DFT results

## BaGa2O3S (100) (Imm2, #44), Ba2O2-terminated, with Ga2S beneath, from the bulk band edges
DFT-r2SCAN results
surface electron affinity: 1.03 eV

## Ca2LaZn2In2 (R-3m)
DFT-r2SCAN results
bare plasma frequency ω_pl: 2.69 eV
root-mean-square Fermi velocity: 4.58 ×10⁵ m/s
figure of merit ρ_0λ: 32.2 ×10⁻¹⁶ Ω m²
lowest Drude plasma frequency: 2.35 eV
maximum plasma frequency: 2.85 eV
ρλ along the most favorable axis: 29.5 ×10⁻¹⁶ Ω m²

## Cd2Al2O5 (Ima2, #46), using the Ca2Al2O5 cell parameters
DD-r2SCANH results
theoretical band gap: 3.53 eV

## CaSnSb2O8 (C2/m, #12)
DFT-r2SCAN results
theoretical density: 5.878 g cm⁻³
average nearest-neighbour interatomic distance: 2.009 Å
lattice parameter a: 7.014 Å
cell length b: 6.664 Å
cell length c: 6.410 Å
conventional-cell β: 90.01 degrees

## Sr4CaMg5 (P4/mmm)
DFT-r2SCAN results
ρ × λ (worst axis): 15.3 ×10⁻¹⁶ Ω m²

## Ti2PdAl (P4/mmm, #123)
DFT-r2SCAN results
unscreened Drude ħω_p: 4.39 eV
minimum Drude plasma frequency over polarization directions: 3.51 eV
energy of the lowest-lying plasmon: 15.53 eV
−ε_1/ε_2 at 633 nm: 0.12
solar energy absorption of an opaque layer: 41 %
visible light transmittance of a 10 nm film: 30 %

## InSbF6 (C2/m, #12), uniaxial strain ∥ [100]: -1.5%
DFT-HSE06 results
lattice parameter a: 10.16 Å
cell length b: 6.063 Å
cell length c: 5.909 Å
theoretical density: 3.880 g cm⁻³
average nearest-neighbour interatomic distance: 2.099 Å
minimum first-shell distance around In: 2.086 Å

## V2Rh5Pt5 (C2/m, #12)
DFT-r2SCAN results
DOS at E_F with SOC: 0.88 per eV per atom
cohesive energy per atom with spin-orbit coupling (SOC): 5.47 eV per atom